Cu4 Ti3 (I4/mmm)
functional: DFT (r2SCAN)
net magnetic moment: 0.00 μB/formula unit

Ir2 O8 Ru1 V1 (Immm)
functional: hybrid DFT (HSE06)
remark: doubtful: the cells may be in different spin or electronic states, so their differences needn't come from the stated change; another spin order may be lower
total spin moment per formula unit: 1.00 μB

Nd3 Te4 (I-43d)
functional: B3LYP
remark: 4f moments left out
magnetic moment: 0.00 μB per formula unit

Hf3Sn2B3 (P-6m2)
functional: DFT (PBEsol)
total magnetic moment per formula unit: 0.00 Bohr magnetons

Gd3 Os1 (Pnma)
functional: DFT (r2SCAN)
remark: the magnetic order is undecided
magnetic moment: 0.00 μB per formula unit

B4 Lu1 Th1 (P6/mmm)
functional: DFT (PBEsol)
net magnetic moment: 0.00 μB per formula unit

LuMoO4(OH) (C2/c)
functional: DFT (r2SCAN)
total magnetic moment: 0.00 μB per formula unit

CsCl-type MgEr
functional: DFT (PBEsol)
remark: other calculations of this phase find no net moment
total magnetic moment per formula unit: 2.32 μB

B4 Cd2 Ti3 (P-3m1)
functional: DFT (PBEsol)
total magnetic moment: 0.00 μB/formula unit

Ca1 In1 N1 Sr1 (Cmcm)
functional: DFT (PBEsol)
total moment μ_tot: 0.00 μB per formula unit

Ga1 Li1 O4 Zn2 (I-42m)
functional: hybrid DFT (HSE06)
total magnetic moment per formula unit: 0.00 Bohr magnetons

LiBe4H5(BH4)4 (P4/nmm)
functional: DFT (r2SCAN)
total spin moment: 0.00 μB per formula unit

Li2 Ni5 Si3 (R-3m)
functional: DFT (r2SCAN)
magnetic moment: 0.00 μB per formula unit

LaNbSiH (P4/nmm)
functional: DFT (r2SCAN)
total magnetic moment: 0.00 μB per formula unit

Ag1 Mn1 S2 (R3m)
functional: SCAN
remark: doubtful: the result may owe much to the strain of another method's geometry; another spin order may be lower
net moment: 2.02 μB/formula unit

Hf4Fe3Ir (P4/mmm)
functional: DFT-LDA
remark: another spin order may be lower
total spin moment per formula unit: 0.70 μB